LaBi3S6 (space group P21/m), holes / HSE06 with spin–orbit coupling / maximum power factor divided by relaxation time at 300 K: 11 ×10¹⁰ W/(m K² s) / maximum power factor divided by relaxation time at 600 K: 19 ×10¹⁰ W/(m K² s) / maximum power factor divided by relaxation time at 900 K: 23 ×10¹⁰ W/(m K² s)
ScAgTe2 (space group No. 164), n-type carriers / HSE06 with spin–orbit coupling / maximum power factor divided by relaxation time at 300 K: 15 ×10¹⁰ W/(m K² s) / maximum power factor divided by relaxation time at 600 K: 47 ×10¹⁰ W/(m K² s) / maximum power factor divided by relaxation time at 900 K: 84 ×10¹⁰ W/(m K² s)
AuInSnS3 (space group Cmcm), electrons / HSE06 with spin–orbit coupling / maximum power factor divided by relaxation time at 300 K: 13 ×10¹⁰ W/(m K² s) / maximum power factor divided by relaxation time at 600 K: 33 ×10¹⁰ W/(m K² s) / maximum power factor divided by relaxation time at 900 K: 53 ×10¹⁰ W/(m K² s)
lithium metagallate (space group No. 33), free holes / r2SCAN with spin–orbit coupling / maximum power factor divided by relaxation time at 300 K: 12 ×10¹⁰ W/(m K² s) / maximum power factor divided by relaxation time at 600 K: 28 ×10¹⁰ W/(m K² s) / maximum power factor divided by relaxation time at 900 K: 36 ×10¹⁰ W/(m K² s)
BaTeF6 (space group Fdd2), electrons / HSE06 with spin–orbit coupling / maximum power factor divided by relaxation time at 300 K: 4.6 ×10¹⁰ W/(m K² s) / maximum power factor divided by relaxation time at 600 K: 5.6 ×10¹⁰ W/(m K² s) / maximum power factor divided by relaxation time at 900 K: 5.5 ×10¹⁰ W/(m K² s)
SnZnLa (space group No. 194), free holes / r2SCAN with spin–orbit coupling (remark: The undoped crystal's own electrons and holes change the coefficient by 10 μV/K or more up to 10²⁰ per cm³ at 300 K, up to 10²¹ at 600 K and up to 10²¹ at 900 K, and the second set's often at heavier doping and lower temperature too. Those values, of which some even have their sign reversed, hang on the overlap, and on giving electrons and holes the same relaxation time. r2SCAN can close a real gap. HSE06 gives these bands no gap) / maximum power factor divided by relaxation time at 300 K: 0.48 ×10¹⁰ W/(m K² s) / maximum power factor divided by relaxation time at 600 K: 0.75 ×10¹⁰ W/(m K² s)
Cs2PdI6 (space group Fm-3m), holes / r2SCAN with spin–orbit coupling (remark: The undoped crystal's own electrons and holes change the coefficient by 10 μV/K or more up to 10²⁰ per cm³ at 300 K, up to 10²⁰ at 600 K and up to 10²¹ at 900 K, and the second set's often at heavier doping and lower temperature too. Those values, of which some even have their sign reversed, hang on the gap, and on giving electrons and holes the same relaxation time. r2SCAN usually makes a gap too narrow. HSE06 gives these bands a gap of 0.40 eV) / maximum power factor divided by relaxation time at 300 K: 17 ×10¹⁰ W/(m K² s) / maximum power factor divided by relaxation time at 600 K: 38 ×10¹⁰ W/(m K² s) / maximum power factor divided by relaxation time at 900 K: 35 ×10¹⁰ W/(m K² s)
Hg2MgS3 (space group No. 44), free holes / HSE06 with spin–orbit coupling / maximum PF/τ at 300 K with a Seebeck coefficient of at least 100 μV/K in magnitude: 11 ×10¹⁰ W/(m K² s)
gamma-germanium(II) selenide (space group No. 186), n-type carriers / r2SCAN with spin–orbit coupling (remark: The undoped crystal's own electrons and holes change the coefficient by 10 μV/K or more up to 10¹⁹ per cm³ at 300 K, up to 10²⁰ at 600 K and up to 10²⁰ at 900 K, and the second set's often at heavier doping and lower temperature too. Those values hang on the gap, and on giving electrons and holes the same relaxation time. r2SCAN usually makes a gap too narrow. HSE06 gives these bands a gap of 0.21 eV) / maximum power factor divided by relaxation time at 300 K: 17 ×10¹⁰ W/(m K² s) / maximum power factor divided by relaxation time at 600 K: 52 ×10¹⁰ W/(m K² s) / maximum power factor divided by relaxation time at 900 K: 91 ×10¹⁰ W/(m K² s)
V2SnSrO8 (space group No. 15), free holes / r2SCAN with spin–orbit coupling / maximum power factor divided by relaxation time at 300 K: 11 ×10¹⁰ W/(m K² s) / maximum power factor divided by relaxation time at 600 K: 19 ×10¹⁰ W/(m K² s) / maximum power factor divided by relaxation time at 900 K: 21 ×10¹⁰ W/(m K² s)
Ti7ZrBa8O24 (space group No. 107), free holes / HSE06 with spin–orbit coupling / maximum power factor divided by relaxation time at 300 K: 13 ×10¹⁰ W/(m K² s) / maximum power factor divided by relaxation time at 600 K: 25 ×10¹⁰ W/(m K² s) / maximum power factor divided by relaxation time at 900 K: 33 ×10¹⁰ W/(m K² s)
Ba6SrZrB6O18 (space group No. 148), n-type carriers / HSE06 with spin–orbit coupling (remark: The electrons are so heavy that they may hop rather than move in bands, which the calculation assumes) / maximum power factor divided by relaxation time at 300 K: 2.8 ×10¹⁰ W/(m K² s) / maximum power factor divided by relaxation time at 600 K: 2.5 ×10¹⁰ W/(m K² s) / maximum power factor divided by relaxation time at 900 K: 2.0 ×10¹⁰ W/(m K² s)
TiCu2Ag2S4 (space group No. 121), n-type carriers / HSE06 with spin–orbit coupling / maximum power factor divided by relaxation time at 300 K: 12 ×10¹⁰ W/(m K² s) / maximum power factor divided by relaxation time at 600 K: 28 ×10¹⁰ W/(m K² s) / maximum power factor divided by relaxation time at 900 K: 38 ×10¹⁰ W/(m K² s)
HoPtBi (space group F-43m), electrons / HSE06 hybrid DFT / maximum power factor divided by relaxation time at 300 K: 2.6 ×10¹⁰ W/(m K² s) / maximum power factor divided by relaxation time at 600 K: 12 ×10¹⁰ W/(m K² s) / maximum power factor divided by relaxation time at 900 K: 35 ×10¹⁰ W/(m K² s)
ZnCd2Te3 (space group No. 9), free holes / r2SCAN with spin–orbit coupling / maximum power factor divided by relaxation time at 300 K: 5.7 ×10¹⁰ W/(m K² s) / maximum power factor divided by relaxation time at 600 K: 16 ×10¹⁰ W/(m K² s) / maximum power factor divided by relaxation time at 900 K: 30 ×10¹⁰ W/(m K² s)
silver(I) hexafluorophosphate (space group No. 225), free holes / HSE06 with spin–orbit coupling (remark: The holes are so heavy that they may hop rather than move in bands, which the calculation assumes) / maximum power factor divided by relaxation time at 300 K: 15 ×10¹⁰ W/(m K² s) / maximum power factor divided by relaxation time at 600 K: 13 ×10¹⁰ W/(m K² s) / maximum power factor divided by relaxation time at 900 K: 10 ×10¹⁰ W/(m K² s)
ZrCu2Se3 (space group No. 12), n-type carriers / r2SCAN with spin–orbit coupling (remark: The undoped crystal's own electrons and holes change the coefficient by 10 μV/K or more up to 10¹⁸ per cm³ at 600 K and up to 10¹⁹ at 900 K, and the second set's often at heavier doping and lower temperature too. Those values hang on the gap, and on giving electrons and holes the same relaxation time. r2SCAN usually makes a gap too narrow) / maximum power factor divided by relaxation time at 300 K: 7.5 ×10¹⁰ W/(m K² s) / maximum power factor divided by relaxation time at 600 K: 17 ×10¹⁰ W/(m K² s) / maximum power factor divided by relaxation time at 900 K: 24 ×10¹⁰ W/(m K² s)
HgCd2S3 (space group Cmc21), electrons / HSE06 with spin–orbit coupling / maximum power factor divided by relaxation time at 300 K: 1.5 ×10¹⁰ W/(m K² s) / maximum power factor divided by relaxation time at 600 K: 4.1 ×10¹⁰ W/(m K² s) / maximum power factor divided by relaxation time at 900 K: 7.4 ×10¹⁰ W/(m K² s)
CeTi2O6 (space group C2/c), electrons / r2SCAN with spin–orbit coupling (remark: The undoped crystal's own electrons and holes change the coefficient by 10 μV/K or more up to 10¹⁹ per cm³ at 900 K, and the second set's often at heavier doping and lower temperature too. Those values hang on the gap, and on giving electrons and holes the same relaxation time. r2SCAN usually makes a gap too narrow. HSE06 gives these bands a gap of 3.08 eV; The electrons are so heavy that they may hop rather than move in bands, which the calculation assumes) / maximum power factor divided by relaxation time at 300 K: 0.87 ×10¹⁰ W/(m K² s) / maximum power factor divided by relaxation time at 600 K: 0.72 ×10¹⁰ W/(m K² s) / maximum power factor divided by relaxation time at 900 K: 0.66 ×10¹⁰ W/(m K² s)
α-trilithium nitride, n-type carriers / r2SCAN with spin–orbit coupling / maximum PF/τ at 300 K with a Seebeck coefficient of at least 100 μV/K in magnitude: 10 ×10¹⁰ W/(m K² s)
Rb2SiS3 (space group No. 12), n-type carriers / r2SCAN with spin–orbit coupling / maximum power factor divided by relaxation time at 300 K: 5.0 ×10¹⁰ W/(m K² s) / maximum power factor divided by relaxation time at 600 K: 13 ×10¹⁰ W/(m K² s) / maximum power factor divided by relaxation time at 900 K: 19 ×10¹⁰ W/(m K² s)
Ca2BaSi3O9 (space group No. 2), free holes / HSE06 with spin–orbit coupling / maximum power factor divided by relaxation time at 300 K: 13 ×10¹⁰ W/(m K² s) / maximum power factor divided by relaxation time at 600 K: 10 ×10¹⁰ W/(m K² s) / maximum power factor divided by relaxation time at 900 K: 7.7 ×10¹⁰ W/(m K² s)
MgBi2Se4 (space group No. 166), n-type carriers / HSE06 with spin–orbit coupling / maximum power factor divided by relaxation time at 300 K: 1.9 ×10¹⁰ W/(m K² s) / maximum power factor divided by relaxation time at 600 K: 5.3 ×10¹⁰ W/(m K² s) / maximum power factor divided by relaxation time at 900 K: 12 ×10¹⁰ W/(m K² s)
AgTaF6 (space group P42/mcm), electrons / HSE06 with spin–orbit coupling (remark: The electrons are so heavy that they may hop rather than move in bands, which the calculation assumes) / maximum power factor divided by relaxation time at 300 K: 3.7 ×10¹⁰ W/(m K² s) / maximum power factor divided by relaxation time at 600 K: 4.4 ×10¹⁰ W/(m K² s) / maximum power factor divided by relaxation time at 900 K: 3.7 ×10¹⁰ W/(m K² s)
rocksalt lanthanum monoarsenide (space group No. 225), free holes / r2SCAN with spin–orbit coupling (remark: The undoped crystal's own electrons and holes change the coefficient by 10 μV/K or more up to 10¹⁹ per cm³ at 300 K, up to 10²⁰ at 600 K and up to 10²⁰ at 900 K, and the second set's often at heavier doping and lower temperature too. Those values, of which some even have their sign reversed, hang on the overlap, and on giving electrons and holes the same relaxation time. r2SCAN can close a real gap. HSE06 gives these bands no gap) / maximum power factor divided by relaxation time at 300 K: 19 ×10¹⁰ W/(m K² s) / maximum power factor divided by relaxation time at 600 K: 57 ×10¹⁰ W/(m K² s) / maximum power factor divided by relaxation time at 900 K: 100 ×10¹⁰ W/(m K² s)
diaspore (AlO(OH)) (space group Pnma), holes / HSE06 with spin–orbit coupling / maximum power factor divided by relaxation time at 300 K: 8.9 ×10¹⁰ W/(m K² s) / maximum power factor divided by relaxation time at 600 K: 25 ×10¹⁰ W/(m K² s) / maximum power factor divided by relaxation time at 900 K: 41 ×10¹⁰ W/(m K² s)
Sr2CN2Cl2 (space group No. 12), free holes / HSE06 with spin–orbit coupling / maximum power factor divided by relaxation time at 300 K: 21 ×10¹⁰ W/(m K² s) / maximum power factor divided by relaxation time at 600 K: 31 ×10¹⁰ W/(m K² s) / maximum power factor divided by relaxation time at 900 K: 31 ×10¹⁰ W/(m K² s)
Ta3LiO8 (space group No. 15), n-type carriers / HSE06 with spin–orbit coupling / maximum power factor divided by relaxation time at 300 K: 10 ×10¹⁰ W/(m K² s) / maximum power factor divided by relaxation time at 600 K: 21 ×10¹⁰ W/(m K² s) / maximum power factor divided by relaxation time at 900 K: 27 ×10¹⁰ W/(m K² s)
InAgSeS (space group No. 9), free holes / HSE06 with spin–orbit coupling / maximum power factor divided by relaxation time at 300 K: 9.4 ×10¹⁰ W/(m K² s) / maximum power factor divided by relaxation time at 600 K: 31 ×10¹⁰ W/(m K² s) / maximum power factor divided by relaxation time at 900 K: 50 ×10¹⁰ W/(m K² s)
monoclinic terbium oxide hydroxide, free holes / HSE06 hybrid DFT / maximum power factor divided by relaxation time at 300 K: 8.3 ×10¹⁰ W/(m K² s) / maximum power factor divided by relaxation time at 600 K: 20 ×10¹⁰ W/(m K² s) / maximum power factor divided by relaxation time at 900 K: 39 ×10¹⁰ W/(m K² s)
MgBaAsF (space group No. 129), n-type carriers / r2SCAN with spin–orbit coupling / maximum power factor divided by relaxation time at 300 K: 2.9 ×10¹⁰ W/(m K² s) / maximum power factor divided by relaxation time at 600 K: 8.3 ×10¹⁰ W/(m K² s) / maximum power factor divided by relaxation time at 900 K: 19 ×10¹⁰ W/(m K² s)
HgAg2GeTe3Se (space group No. 8), free holes / HSE06 with spin–orbit coupling / maximum power factor divided by relaxation time at 300 K: 7.0 ×10¹⁰ W/(m K² s) / maximum power factor divided by relaxation time at 600 K: 23 ×10¹⁰ W/(m K² s) / maximum power factor divided by relaxation time at 900 K: 40 ×10¹⁰ W/(m K² s)